{"formula": "Pd₅Zn₂Cu", "sg": "I4/mmm, no. 139", "xc": "r2SCAN meta-GGA", "unit-cell volume (16 atoms) [Å³]": 225.3}
{"formula": "Ta2CuPdAl2", "sg": "C2/m", "xc": "r2SCAN meta-GGA", "conventional cell volume (Z = 2) [Å³]": 178.9}
{"formula": "AgCu", "sg": "Pmma", "xc": "DFT (PBEsol)", "conventional cell volume (Z = 2) [Å³]": 56.25}
{"formula": "Ca₃Mg₃In₂", "sg": "P6̄2m, no. 189", "xc": "r2SCAN meta-GGA", "volume of the conventional unit cell (8 atoms) [Å³]": 235.7, "volume per atom [Å³]": 29.46}